First-principles data

Formula, Space group, Case, Method, Remark, Result
Pt2Ni5 intermetallic, "C2/m, No. 12", "(100) surface plane, 11.9 Å thick layer", PBEsol+DMFT, -, electronic specific heat coefficient 99.82 mJ/(mol K²)
CeEuCo2Ge2C, "Cm, No. 8", -, r²SCAN, -, convex hull distance ΔE_hull 12 meV per atom; energy of cohesion 4.93 eV/atom; D(E_F) 0.54 per eV per atom; γ_band 8.89 mJ/(mol K²); mass per unit volume 7.73 g/cc
La7Fe2Zn, P4/mbm, -, r²SCAN, -, convex hull distance ΔE_hull 132 meV per atom; energy of cohesion 3.77 eV/atom; D(E_F) 0.83 per eV per atom; γ_band 19.5 mJ/(mol K²); mass per unit volume 6.24 g/cc
ThPuTe6 (thorium plutonium telluride), "Amm2, No. 38", -, r2SCAN+rVV10, -, convex hull distance ΔE_hull 12 meV per atom; energy of cohesion 4.17 eV/atom; D(E_F) 0.35 per eV per atom; γ_band 6.56 mJ/(mol K²); mass per unit volume 8.26 g/cc; ΔE_f with SOC -1.025 eV/atom
Ba3AuSi2, P21/c, -, r²SCAN, -, convex hull distance ΔE_hull 83 meV per atom; energy of cohesion 3.68 eV/atom; D(E_F) 0.49 per eV per atom; γ_band 6.96 mJ/(mol K²); mass per unit volume 5.56 g/cc; ΔE_f with SOC -0.541 eV/atom
WSi2N4, P-6m2, -, "r2SCAN+rVV10, harmonic, at constant volume", -, C_V(298 K) from r2SCAN harmonic phonons 97.3 J/(mol K)
SrPtAu2In intermetallic, "Imm2, No. 44", -, r²SCAN, -, convex hull distance ΔE_hull 98 meV per atom; energy of cohesion 3.97 eV/atom; D(E_F) 0.40 per eV per atom; γ_band 4.70 mJ/(mol K²); mass per unit volume 11.55 g/cc; ΔE_f with SOC -0.612 eV/atom
Hf2Ti2As (hafnium titanium arsenide), "P-3m1, No. 164", -, PBEsol+DMFT, -, electronic specific heat coefficient 10.105 mJ/(mol K²)
Y6Al2O (yttrium aluminum oxide), "Fm-3m, No. 225", -, r²SCAN, -, S_vib at 50 K 38.7 J/(mol K); S_vib at 100 K 118.8 J/(mol K); S_vib at 200 K 242.1 J/(mol K); S_vib at 298 K 324.0 J/(mol K); S_vib at 600 K 476.1 J/(mol K); S_vib at 1000 K 590.4 J/(mol K)
Ag8InGa4, C2/m, -, r²SCAN, -, convex hull distance ΔE_hull 58 meV per atom; energy of cohesion 2.79 eV/atom; D(E_F) 0.32 per eV per atom; γ_band 9.8 mJ/(mol K²); mass per unit volume 9.20 g/cc
Ni3Sn-type Ni3In, -, -, "r2SCAN, quasi-harmonic to first order, at constant pressure, with the electrons' part, if any", -, heat capacity at constant pressure at 300 K (r2SCAN) 98.0 J/(mol K)
Sr2CuZnO2Se2, P3m1, -, r²SCAN, -, S_vib at 50 K 32.0 J/(mol K); S_vib at 100 K 94.4 J/(mol K); S_vib at 200 K 193.6 J/(mol K); S_vib at 298 K 263.2 J/(mol K); S_vib at 600 K 395.2 J/(mol K); S_vib at 1000 K 496.0 J/(mol K)
NbW3S3Se5, "P3m1, No. 156", -, PBEsol+DMFT, -, electronic specific heat coefficient 7.84 mJ/(mol K²)
49.4ZrO2–23.5La2O3–18.5BaO–8.6GeO2 glass (mol%), -, -, r2SCAN+rVV10, a learned potential made the glass, vibrational entropy at 300 K 2.83 k_B per atom; ZPE 58.0 meV per atom
Al2SbTe4, "P4/nnc, No. 126", -, r2SCAN+rVV10, -, constant-volume heat capacity at 50 K 77.7 J/(mol K); constant-volume heat capacity at 100 K 121.1 J/(mol K); constant-volume heat capacity at 200 K 154.7 J/(mol K); constant-volume heat capacity at 298 K 164.5 J/(mol K); constant-volume heat capacity at 600 K 172.2 J/(mol K); constant-volume heat capacity at 1000 K 173.6 J/(mol K)
Y5Sc intermetallic, "Cmmm, No. 65", -, r²SCAN, -, convex hull distance ΔE_hull 71 meV per atom; energy of cohesion 4.03 eV/atom; D(E_F) 1.13 per eV per atom; γ_band 16.02 mJ/(mol K²); mass per unit volume 4.21 g/cc
NaLi5 intermetallic, "P-62m, No. 189", -, PET-OMAD-S (machine-learned potential), -, direction-averaged CLTE at 300 K 30.01 10⁻⁶/K; Grüneisen parameter at 300 K 0.633; heat capacity at constant pressure (300 K) 141.36 J/(mol K); entropy at 298.15 K 184.38 J/(mol K)
Sr3InN, Pm-3m, -, r2SCAN+rVV10, -, convex hull distance ΔE_hull 52 meV per atom; energy of cohesion 3.29 eV/atom; D(E_F) 0.55 per eV per atom; γ_band 6.45 mJ/(mol K²); mass per unit volume 4.48 g/cc
Cu2PO4, "P-1, No. 2", -, r²SCAN, -, constant-volume heat capacity at 50 K 28.0 J/(mol K); constant-volume heat capacity at 100 K 59.5 J/(mol K); constant-volume heat capacity at 200 K 98.7 J/(mol K); constant-volume heat capacity at 298 K 122.5 J/(mol K); constant-volume heat capacity at 600 K 154.7 J/(mol K); constant-volume heat capacity at 1000 K 166.6 J/(mol K)
IrCo2Ni8 intermetallic, "C2/m, No. 12", -, PBEsol+DMFT, -, electronic specific heat coefficient 152.7 mJ/(mol K²)
BaMnS2 (barium manganese sulfide), "Cmcm, No. 63", -, r2SCAN+rVV10, -, constant-volume heat capacity at 50 K 33.2 J/(mol K); constant-volume heat capacity at 100 K 63.2 J/(mol K); constant-volume heat capacity at 200 K 86.0 J/(mol K); constant-volume heat capacity at 298 K 92.8 J/(mol K); constant-volume heat capacity at 600 K 98.0 J/(mol K); constant-volume heat capacity at 1000 K 99.2 J/(mol K)
YZr2Rh4Zn intermetallic, "R-3m, No. 166", -, PBEsol+DMFT, -, electronic specific heat coefficient 14.264 mJ/(mol K²)
Ti3Se4 (titanium selenide), "C2/m, No. 12", -, PBEsol+DMFT, -, electronic specific heat coefficient 23.632 mJ/(mol K²)
SrV3O7 (strontium vanadium oxide), "Pnma, No. 62", -, r2SCAN+U, -, constant-volume heat capacity at 50 K 32 J/(mol K); constant-volume heat capacity at 100 K 85 J/(mol K); constant-volume heat capacity at 200 K 160 J/(mol K); constant-volume heat capacity at 298 K 201 J/(mol K); constant-volume heat capacity at 600 K 250 J/(mol K); constant-volume heat capacity at 1000 K 264 J/(mol K)